Formula & Space group & System & Method & Remark & Result \\
\hline
CdP2 (cadmium diphosphide) & #96 & - & HSE06 & - & calculated minimum direct energy gap 0.50 eV \\
barium strontium magnesium antimonide (BaSrMgSb2) & #36 & hole carriers & HSE06 + spin-orbit coupling & - & (PF/τ)_max (300 K) 3.9 ×10¹⁰ W/(m K² s); (PF/τ)_max (600 K) 12 ×10¹⁰ W/(m K² s); (PF/τ)_max (900 K) 20 ×10¹⁰ W/(m K² s) \\
Hg4Zn3Se2Te5 & R3m & +0.8% biaxial strain in the (11-20) plane & Stillinger-Weber (force field) & - & minimum optical phonon frequency ω_min at the Γ point (imaginary modes negative) 19.19 cm-1 \\
OsSi2 (osmium disilicide) & #12 & hole carriers & HSE06 + spin-orbit coupling & - & thermopower at 300 K for a doping level of 1e+18 cm⁻³ 449 μV/K; thermopower at 300 K for a doping level of 1e+19 cm⁻³ 384 μV/K; thermopower at 300 K for a doping level of 1e+20 cm⁻³ 194 μV/K; thermopower at 300 K for a doping level of 1e+21 cm⁻³ 40 μV/K \\
MgHgZnS3 & P3m1 & - & r²SCAN & - & conduction-band effective mass 0.15 m_e \\
CoTeBr & #160 & - & r2SCAN + spin-orbit coupling & - & spin splitting of the valence band 140 meV; spin splitting of the conduction band 28 meV \\
ZnIn2Sn intermetallic & #123 & - & r²SCAN & - & free-carrier plasma frequency 9.89 eV; root mean square (RMS) electron velocity on the Fermi surface 14.8 ×10⁵ m/s; ρ_0λ product 7.72 ×10⁻¹⁶ Ω m²; smallest intraband plasma frequency 9.71 eV; max. plasma freq. 9.99 eV; resistivity–mean free path product along the best axis 7.60 ×10⁻¹⁶ Ω m² \\
Li2CdGeS4 & Pmn21 & temperature: 300, bands: hse06, carriers: holes, doping: 19 & phonons at Γ and the response to a field (r2SCAN) & - & AMSET input static dielectric constant ε_0 7.5; effective polar optical phonon energy 37 meV \\
NaCl (100)/Ga2AsP (001) [zincblende (100)] & - & - & r2SCAN+rVV10 & - & W_sep 0.456 J/m²; shortest nearest-neighbour distance across the interface 2.91 angstrom; interface dipole (ID) -1.19 eV \\
Ge3As4 & #215 & - & r²SCAN & - & ⟨V_Bader⟩(Ge) 19.9 Å^3; ⟨V_Bader⟩(As) 25.8 Å^3 \\
barium nickel oxide (Ba2NiO4) & #139 & - & HSE06 & - & largest sphere-integrated Ni moment magnitude 0.98 μB; largest sphere-integrated O moment magnitude 0.29 μB \\
Pd5SbP & #123 & - & r²SCAN & - & ⟨V_Bader⟩(Pd) 16.0 Å^3; ⟨V_Bader⟩(Sb) 18.1 Å^3; ⟨V_Bader⟩(P) 12.5 Å^3 \\
gallium aluminum antimonide (GaAl3Sb4) & #38 & - & PBEsol & - & minimum optical phonon frequency ω_min at the Γ point (imaginary modes negative) 43.40 cm-1 \\
Y6NbO12 & R-3 & - & r²SCAN & - & energy above hull (E_hull) 25 meV per atom; cohesive energy per atom 7.05 eV/atom; mass density 5.28 g cm⁻³ \\
ScFeCoP2 & I-4m2 & - & r²SCAN & - & unscreened Drude plasma energy 3.76 eV; lowest bare plasma energy over all polarisations 3.23 eV; energy of the lowest plasmon mode 20.17 eV; fraction of incident sunlight absorbed by an opaque specimen 47 %; T_lum (film thickness 10 nm) 27 %; hyperbolic window width 0.00 eV \\
KTl2UCl8 & P2/m & - & r2SCAN+rVV10 & - & effective density of states in the valence band at 300 K 4.6e+20 cm⁻³; spacing between the uppermost valence band and the next one of like spin 0.17 eV; energy offset to the valence-band maximum of the other spin channel 0.03 eV \\
CaNi on amorphous ZrO2 & - & - & r²SCAN & a learned potential made the glass; this method failed a lab check: effective work function on HfO₂ & WF_eff 3.50 eV \\
beryllium gallium selenide (BeGa2Se4) & #82 & - & DD-r2SCANH with spin-orbit coupling & - & calculated bandgap energy 3.1 eV \\
CrTa2O5N & Pc & - & r2SCAN+U & - & energy above hull (E_hull) 48 meV per atom; mass density 8.32 g cm⁻³; energy of formation including the spin-orbit interaction -2.608 eV/atom \\
zinc scandium gallium oxide (ZnScGaO4) & #160 & hole carriers & r2SCAN + spin-orbit coupling & - & thermopower at 300 K for a doping level of 1e+18 cm⁻³ 668 μV/K; thermopower at 300 K for a doping level of 1e+19 cm⁻³ 470 μV/K; thermopower at 300 K for a doping level of 1e+20 cm⁻³ 276 μV/K; thermopower at 300 K for a doping level of 1e+21 cm⁻³ 101 μV/K \\
Ca5MgCu intermetallic & #123 & - & r²SCAN & - & closest Ca–Cu contact distance 3.09 angstrom; closest Ca–Mg contact distance 3.58 angstrom \\
amorphous Si53N26H13O8 (2.185 g/cc) & - & - & r2SCAN with HSE06's shift & a learned potential made the glass; this method failed a lab check: refractive index & index of refraction (n) for 633 nm light 2.677 \\
Ca8Zn4Ge5Si3O28 & #1 & - & r2SCAN shifted to the HSE06 gap & - & refractive index at 589 nm at 29° to the c axis 1.73; RI at 589 nm (vibration direction 7° from a) 1.74; refractive index n at 52° from [010] (λ = 589 nm) 1.75 \\
HfZrCu6 intermetallic & #25 & - & r²SCAN & - & 5d-projected local density of states at the Fermi level per eV per hafnium atom 1.17; 4d-projected local density of states at the Fermi level per eV per zirconium atom 1.28; 3d-projected local density of states at the Fermi level per eV per copper atom 0.12 \\